First-principles data

LiBa2Ag3Bi4 (P-4m2) by DFT-r2SCAN → volume of the conventional unit cell 292.9 Å³, number of atoms in the cell 10